Calculations on Ag2 As2 K1 [I4/mmm, No. 139] with DFT-r2SCAN yield a cell volume V of 224.3 Å³ and a number of atoms in the cell of 10.

Calculations on Ga1 H5 K2 [P4/mmm, No. 123] with DFT (LDA) yield a volume of the unit cell of 110.2 Å³ and a number of formula units Z of 1.

Calculations on Cu2HgSnSSe3 [Amm2] with DFT-r2SCAN yield a unit-cell volume of 768.0 Å³ and a number of formula units Z of 4.

Calculations on Au1 O6 Sc1 Sr2 [Fm-3m, No. 225] with SevenNet-l3i5 (machine-learned potential) yield a unit cell volume of 537.8 Å³ and a number of formula units Z of 4.

With r2SCAN+rVV10, we obtain for C13H16N2O2S [P-1, No. 2] a conventional cell volume of 617.4 Å³, a number of formula units Z of 2 and a volume per atom of 9.080 Å³.

With SevenNet-l3i5 (machine-learned potential), we obtain for RbLiZnO2 [I-4m2] a volume of the unit cell (Z = 2) of 147.5 Å³.

With DFT-r2SCAN, we obtain for Sc4V23NiGe24 [C2] a cell volume V of 1561 Å³ and a number of formula units Z of 2.

Calculations on wurtzite cadmium selenide with PET-OMAD-S (machine-learned potential) yield a unit cell volume of 112.6 Å³ and a number of formula units Z of 2.

Calculations on sodium nickel oxide [Pmmn, No. 59] with DFT-r2SCAN yield a conventional cell volume of 78.56 Å³ and a number of formula units Z of 2.

With DFT-r2SCAN, we obtain for Ba3Si2O7 [R-3c] a volume of the conventional unit cell (hexagonal axes) of 3836 Å³ and a number of atoms in the cell of 216.

With DFT-r2SCAN, we obtain for Pd3AuSn2Sb6 [R-3] a unit cell volume (hexagonal axes) of 853.8 Å³ and a number of formula units Z of 3.

With DFT-r2SCAN, we obtain for Au2 Si2 Sr5 [Cmce, No. 64] a conventional cell volume of 1107 Å³, a number of atoms in the cell of 36 and a volume per atom of 30.74 Å³.

Calculations on rock-salt CaSe [Fm-3m] with SCAN yield a unit cell volume (8 atoms) of 208.8 Å³ and a volume per atom of 26.11 Å³.

With DFT-HSE06, we obtain for InGaMgSe4 [R3m] a cell volume (hexagonal axes) of 545.1 Å³ and a number of formula units Z of 3.

With DFT-PBEsol, we obtain for gamma-pentaniobium trisilicide a unit cell volume of 255.0 Å³ and a number of formula units Z of 2.

With PET-OMat-S (machine-learned potential), we obtain for Ca6SeTe2S3 [C2] a unit-cell volume (Z = 2) of 648.1 Å³.